DFT results

crystal & space group & case & functional & calculated band gap [eV] \\
\hline
GaAl6P7 & R3m & - & HSE06 & 2.21 \\
orthorhombic YbAgSb & #62 & - & HSE06 & 0.00 \\
half-Heusler HfPtGe & - & (111) biaxial strain, ε_∥ = +2.4%, ε_⊥ = 0 & B3PW91 & 1.75 \\
triclinic EuNpO4(OH)·H2O & #2 & - & HSE06 & 2.50 \\